Simulation summary

Compound & Space group & Theory & Shear modulus G [GPa] & Elastic modulus [GPa] & Poisson ratio & Density [g cm⁻³] & Bulk modulus [GPa] & Universal elastic anisotropy index \\
\hline
triclinic W$_{2}$AlFeO$_{8}$ & P$\bar{1}$ & r2SCAN+U & 102 & 266 & 0.30 & 7.69 & 222 & 0.36 \\